- hexagonal La₂O₃, Zr_La-Si_La associate: HSE metastable (2+/1+) double donor level above the valence band 4.78 eV, metastable (2+/1+) double donor level below the conduction band 0.52 eV
- bcc Cs: r²SCAN electron population outside the atomic regions per formula unit 0.03
- AgSe₂Tm (space group No. 166): SevenNet-l3i5 (machine-learned potential) (remark: doubtful: it relaxed to a cell whose proportions differ from the given one's by over 8%) incompressibility 57 GPa
- β-In₀.₅Al₀.₅GaO₃/β-Ga₂O₃ interface on β-Ga₂O₃(001): a dielectric-dependent hybrid + SOC (remark: this method failed a lab check: barrier for holes) hole barrier from β-In0.5Al0.5GaO3 into β-Ga2O3 0.166 eV
- Cu5Al (space group P-62m): r²SCAN Drude plasma frequency 8.09 eV, RMS Fermi velocity 10.6 ×10⁵ m/s, ρλ 8.14 ×10⁻¹⁶ Ω m², lowest Drude plasma frequency 7.70 eV, plasma frequency along the direction where it is highest 8.82 eV, ρ0λ along the best axis 6.91 ×10⁻¹⁶ Ω m²
- Y2SnP (space group R-3m): r²SCAN+rVV10 average partial charge on yttrium by Bader partitioning 1.70 e, average partial charge on tin by Bader partitioning -1.44 e, average partial charge on phosphorus by Bader partitioning -1.96 e
- interface between Ho and BeTe(110): r²SCAN specific interfacial energy -2.17 J/m^2
- Ga₃GdNi₂ (space group No. 191): r²SCAN 5d-projected local density of states at the Fermi level per eV per gadolinium atom 0.57, 4f-projected local density of states at the Fermi level per eV per gadolinium atom 0.038, 3d-projected local density of states at the Fermi level per eV per nickel atom 0.59, 4s-projected local density of states at the Fermi level per eV per gallium atom 0.023, 4p-projected local density of states at the Fermi level per eV per gallium atom 0.30
- Mg₃Zr₅ (space group No. 65): r²SCAN formation energy 0.1 eV/atom
- Ga₇Mg₃Pd₂ (space group No. 15): r²SCAN volume per atom 18 Å^3/atom
- interface between ZrMo₂ and AlGaN₂(101̄0): r²SCAN specific interfacial energy 0.32 J/m^2
- MgNiPdF6 (space group P42nm): r²SCAN+U √⟨u_c²⟩ of Mg at 298 K 0.077 angstrom, u_rms,⊥c(Mg, 298 K) 0.084 angstrom, √⟨u_c²⟩ of Ni at 298 K 0.072 angstrom, u_rms,⊥c(Ni, 298 K) 0.079 angstrom, √⟨u_c²⟩ of Pd at 298 K 0.073 angstrom, u_rms,⊥c(Pd, 298 K) 0.078 angstrom
- AuGeSr (space group No. 47): r²SCAN electric field gradient Vzz at Ge 3.55 ×10²¹ V/m², magnitude of e²qQ/h at the Ge site 16.8 MHz, maximum germanium nuclear quadrupole resonance (NQR) frequency 2.78 MHz
- ordered KI₀.₂₅Br₀.₇₅ (space group No. 221): r²SCAN+rVV10 ΔE(VB1–VB2) 0.00 eV
- FeAlCrO4 (space group C2/c): HSE optical permittivity ε_opt 4.09, refraction index 2.02, birefringence magnitude 0.106, reflectance in the transparent region below the gap 0.114, high-frequency polarizability α∞ 8.57 Å³ per formula unit
- CeCsF₅ (space group No. 14): r²SCAN Ce–F nearest-neighbor distance 2.14 angstrom, Cs–F nearest-neighbor distance 2.92 angstrom
- ordered Ti₀.₅Zr₀.₅Se₁.₅Te₀.₅ (space group No. 156): r²SCAN+rVV10 volume per atom 25 Å^3/atom
- GeSe2 (space group I-42d), at 6 GPa: PET-MAD-S 1.6 (machine-learned potential) volume per atom 23 Å^3/atom
- Ba2Rh2Cu (space group Immm): r²SCAN shear modulus G 14.9 GPa, E-modulus 40.7 GPa, Poisson ratio (ν) 0.37, density ρ 7.58 g/cm³, incompressibility K 51.2 GPa, universal anisotropy index A^U 2.0
- Al₂B₈Ba₄Cl₃NaO₁₈ (space group No. 102): r²SCAN incompressibility 62 GPa
- MgHgS2 (space group R3m), neutral Hg vacancy, Hg-rich: r²SCAN E_form 2.5 eV
- Cu₅Sc₄Zr (space group No. 123): GGA-PBEsol elastic constant C33 146.0 GPa, elastic constant C44 49.73 GPa, VRH Poisson's ratio 0.329, longitudinal wave speed cL in a polycrystal 5.137 km/s, isotropic aggregate VS 2.593 km/s, θD^el 339.4 K
- film of tetragonal NbAs(103) on rhombohedral KNdS₂(101̄4): r²SCAN+rVV10 shortest film–substrate distance 2.68 angstrom, potential step due to the interface dipole 1.58 eV
- F₆SrW (space group No. 148): r²SCAN+U energy separation between the spin-up and spin-down valence band maxima 3.88 eV, energy separation between the spin-up and spin-down conduction band minima 1.05 eV
- Cl₃FeFr (space group No. 15): r²SCAN+U+rVV10 largest spin magnetic moment in an atom-centered sphere 3.60 μ_B, energy difference E_non-AM − EAM between the most stable non-altermagnetic and altermagnetic orders -1.1 meV per magnetic atom
- Bi₂PdRuZr₂ (space group No. 122), calculated at 300 K: r²SCAN phonon frequency at which cumulative κ_lat reaches 50% of the total 50 cm⁻¹, phonon frequency at which cumulative κ_lat reaches 90% of the total 89 cm⁻¹
- FeMoP glass (atomic ratio Fe:Mo:P = 69:7:24): r²SCAN (remark: a learned potential made the glass) density ρ 7.24 g/cm³
- MgMoO4 (space group Cmcm): r²SCAN one-dimensional r.m.s. amplitude of vibration of magnesium atoms at 298 K 0.083 angstrom, one-dimensional r.m.s. amplitude of vibration of molybdenum atoms at 298 K 0.072 angstrom, one-dimensional r.m.s. amplitude of vibration of oxygen atoms at 298 K 0.094 angstrom
- (C₁₂H₁₀O₄N₂)Cl₂ (space group No. 5): r²SCAN+rVV10 magnitude of e²qQ/h at the Cl site 7.66 MHz, maximum chlorine nuclear quadrupole resonance (NQR) frequency 3.93 MHz
- AuSeTl (space group No. 51): r²SCAN+rVV10 formation energy relative to the convex hull 14 meV per atom, cohesive energy 3.23 eV/atom, density ρ 9.77 g/cm³, heat of formation with spin-orbit effects included -0.227 eV/atom
- AgCl₂Cs (space group No. 129): r²SCAN+rVV10 frequency-pressure slope of the highest phonon mode 14.4 cm-1/GPa, −∂ln ν/∂ln V for the topmost phonon mode 1.40, minimum phonon Gruneisen parameter with a low-frequency cutoff of 50 cm-1 0.8, bulk modulus B 23 GPa
- O₇Pb₃V₂ (space group No. 139): GGA-PBEsol (remark: doubtful) volume per atom 13 Å^3/atom